crystal & space group & theory & remark & result \\
\hline
Mg$_2$SSe & I$\bar{4}$2d, #122 & PET-OMat-S (machine-learned potential) & - & unit cell volume 399.3 Å³; number of formula units Z 4 \\
CsCl-type YZn & - & LDA & - & unit cell volume 41.70 Å³; number of formula units Z 1 \\
defect chalcopyrite ZnGa$_2$S$_4$ & - & GGA-PBE & - & unit cell volume 305.2 Å³; number of formula units Z 2 \\
CoFe$_7$ & Fm$\bar{3}$m, #225 & GGA-PBEsol & doubtful & unit cell volume 321.1 Å³; number of formula units Z 4; volume per atom 10.03 Å³ \\
Fe$_4$Co$_3$Mn & Cmmm, #65 & GGA-PBE & - & unit cell volume 185.2 Å³; number of formula units Z 2; volume per atom 11.58 Å³ \\
Ba$_2$SrTi$_3$O$_9$ & Cmm2, #35 & GGA-PBEsol & - & unit cell volume 374.0 Å³; number of formula units Z 2 \\
Rb2TlUCl8 & P2/m & r²SCAN+U & - & unit cell volume (Z = 1) 460.3 Å³ \\
BaNa6Sb & R-3m & WC & - & unit cell volume (hexagonal axes) 845.3 Å³; number of atoms in the cell 24 \\
Cd$_2$GeSiP$_4$ & I$\bar{4}$, #82 & HSE & - & unit cell volume (16 atoms) 349.8 Å³; volume per atom 21.86 Å³ \\
MgSn$_3$N$_4$ & I4/mmm, #139 & GGA-PBEsol & - & unit cell volume 203.1 Å³; number of atoms in the cell 16; volume per atom 12.69 Å³ \\
V$_4$Ru$_4$Ni$_5$ & I4/m, #87 & PET-OMat-S (machine-learned potential) & - & unit cell volume (26 atoms) 325.4 Å³ \\
Al$_7$P$_4$As$_3$ & R3m, #160 & MACE-MPA-0 (machine-learned potential) & - & unit cell volume (hexagonal axes, Z = 3) 915.4 Å³ \\
ReTe$_2$ & Pa$\bar{3}$, #205 & rVV10 & - & unit cell volume (12 atoms) 293.4 Å³ \\
Zr$_9$Pd$_{11}$ & I4/m, #87 & SevenNet-0 (machine-learned potential) & - & unit cell volume 749.4 Å³; number of formula units Z 2 \\
Ga$_2$AlN$_3$ & Imm2, #44 & GGA-PBEsol & - & unit cell volume (12 atoms) 132.9 Å³ \\
CuZnO2 & P3m1 & LDA & - & unit cell volume 44.87 Å³; number of formula units Z 1 \\